Calculated properties

With r2SCAN meta-GGA, we obtain for CuScSnS3 (Cmc21) a m$_{e}$* of 0.85 m₀.

Calculations on CuNb2O6 (Pbcn) with r2SCAN meta-GGA yield a m$_{e}$* of 6.30 m₀.

Calculations on Bi1 Cl6 Li1 Na2 (#146) with HLE16 (remark: doubtful) yield a m$_{e}$* of 2.94 m₀.

Calculations on Cd7 S2 Se2 Te3 (#160) with r2SCAN meta-GGA yield a m$_{e}$* of 0.09 m₀.

Calculations on C$_{9}$H$_{14}$N$_{3}$O$_{10}$S$_{3}$Sm (#2) with r2SCAN+rVV10 yield a m$_{e}$* of 12.00 m₀.

Calculations on C3BiH9 (P-1) with r2SCAN+rVV10 yield a m$_{e}$* of 0.79 m₀.

With DFT-LDA, we obtain for C9H3BCl4F2N2 (P-1) (at 1.5 GPa) a m$_{e}$* of 2.65 m₀.

With r2SCAN meta-GGA, we obtain for Cs$_{2}$RbCmF$_{6}$ (#225) a m$_{e}$* of 0.48 m₀.